Compound	Symmetry	Theory	Result
orthorhombic Mn5AlGe2B	Cmcm, #63	r²SCAN	volume of the unit cell (36 atoms) 452.9 Å³; volume per atom 12.58 Å³
monoclinic Sc5Zr4N10	C2/m, #12	r²SCAN	unit-cell volume 461.7 Å³; number of atoms in the cell 38
CsZnTlF4	I4mm	PBEsol	volume of the unit cell 251.5 Å³; number of atoms in the cell 14
trigonal Mg2AsI	P3m1, #156	r2SCAN+rVV10	cell volume V (4 atoms) 105.6 Å³
orthorhombic RbCu2I3	Pnma, #62	PBEsol	conventional cell volume (Z = 4) 788.4 Å³
tetragonal Cs5IBr4	I4/mmm, #139	r2SCAN+rVV10	unit cell volume 983.0 Å³; number of atoms in the cell 20; volume per atom 49.15 Å³
Li2MgSiO4	Pc	PBE	unit cell volume 169.6 Å³; number of formula units Z 2; volume per atom 10.60 Å³
B3 beryllium telluride	-	LDA	volume of the unit cell (8 atoms) 171.9 Å³; volume per atom 21.49 Å³
trigonal GaB3N2P2	P3m1, #156	PET-OMat-S (machine-learned potential)	volume of the conventional unit cell 82.72 Å³; number of formula units Z 1
Fe2NiPtGe8	Immm	SevenNet-l3i5 (machine-learned potential)	cell volume (Z = 2) 437.2 Å³; volume per atom 18.22 Å³
1T-platinum ditelluride	-	rev-vdW-DF2	volume of the unit cell 78.86 Å³; number of atoms in the cell 3
tetragonal BaPdSi3	I4mm, #107	PBEsol	unit cell volume 192.6 Å³; number of formula units Z 2
Sn2Si2Ge3C	Cmm2	PBEsol	volume of the unit cell (Z = 2) 338.0 Å³
rhombohedral Hf2BSe	R3m, #160	TM	cell volume V (hexagonal axes, 12 atoms) 198.5 Å³; volume per atom 16.55 Å³
pyrite-type magnesium ditelluride	-	r2SCAN+rVV10	cell volume 349.4 Å³; number of atoms in the cell 12
cubic Ba3PON3	P2_13, #198	r²SCAN	unit cell volume 581.1 Å³; number of formula units Z 4; volume per atom 18.16 Å³